DFT results

* film of Hf0.9Al0.1O1.95 on 4H-SiC: r2SCAN meta-GGA (remark: a learned potential made the glass) insulator density 8.42 g/cm³, insulator's optical permittivity 4.00
* film of Mg2Ta2O7 on 4H-SiC: r2SCAN meta-GGA (remark: a learned potential made the glass) insulator density 5.99 g/cm³, insulator's optical permittivity 3.49
* amorphous Ga0.9Hf0.1O1.55 on GaN: r2SCAN meta-GGA (remark: a learned potential made the glass) insulator density 5.548 g/cm³, insulator's optical permittivity 3.504